r2SCAN with HSE06 band edges gives a substitutional N impurity at the C site (N_C) in LiB₁₃C₂ (Imma, no. 74) (at the allowed chemical potentials that minimize its formation energy) a formation energy with the Fermi level at midgap of 0.76 eV.

r2SCAN with HSE06 band edges gives an Y vacancy defect (v_Y) in YAgSnS₃ (Pnma, no. 62) (at the allowed chemical potentials that minimize its formation energy) (remark: further charges may be stable) a formation energy with the Fermi level at midgap of 0.52 eV.

r2SCAN with HSE06 band edges gives the O self-interstitial (Oᵢ) in barium metatitanate (BaTiO₃) (C222₁, no. 20) (at the allowed chemical potentials that minimize its formation energy) (remark: further charges may be stable) a formation energy with the Fermi level at midgap of 2.69 eV.

r2SCAN with HSE06 band edges gives a Cu vacancy defect (v_Cu) in AgCuCdSiSe₄ (I4̄, no. 82) (at the allowed chemical potentials that minimize its formation energy) a formation energy with the Fermi level at midgap of 0.19 eV.

r2SCAN+rVV10 with HSE06 band edges predicts that a substitutional Hf impurity at the Zr site (Hf_Zr) in 1T-zirconium(IV) selenide (P3̄m1, no. 164) (at the allowed chemical potentials that minimize its formation energy) has a formation energy with the Fermi level at midgap of -0.01 eV.

r2SCAN with HSE06 band edges gives interstitial Si in high-pressure clinoenstatite (MgSiO3) (C2/c) (in the growth that favours it most) a formation energy with the Fermi level at midgap of 5.64 eV.

r2SCAN with HSE06 band edges predicts that a substitutional Sn impurity at the In site (Sn_In) in Mg₂InPN₄ (Pmn2₁, no. 31) (in equilibrium with the host's decomposition products) (remark: further charges may be stable) has a formation energy with the Fermi level at midgap of 0.37 eV.

r2SCAN with HSE06 band edges gives an O vacancy defect (v_O) in silver metasilicate (Ag₂SiO₃) (P2₁2₁2₁, no. 19) (Wyckoff 4a, (x, y, z) = (0.1, 0.94, 0.96), μ_i fixed by the compound's decomposition products) (remark: further charges may be stable) a formation energy with the Fermi level at midgap of 3.16 eV.

r2SCAN with HSE06 band edges gives Li on Cd's site in CdZn4S5 (P3m1) (site 1a at 0 0 0.21, in the growth that favours it most) (remark: further charges may be stable) a formation energy with the Fermi level at midgap of -0.47 eV.